First-principles data

Task: estimate the r²SCAN result for CuNi₂Sc₂ [#15].
Answer: resistivity times mean free path along worst axis 32.3 ×10⁻¹⁶ Ω m²

Q: What does r²SCAN give for Hf2MoGa [P4/mmm]?
A: The resistivity times mean free path along worst axis is 21.2 ×10⁻¹⁶ Ω m².

Task: estimate the r²SCAN result for Ba₂Cu₅Zn₁₂ [#166].
Answer: resistivity times mean free path along worst axis 24.0 ×10⁻¹⁶ Ω m²

Task: estimate the r²SCAN result for AuCu₂Zn₂ [#127].
Answer: resistivity times mean free path along worst axis 12.5 ×10⁻¹⁶ Ω m²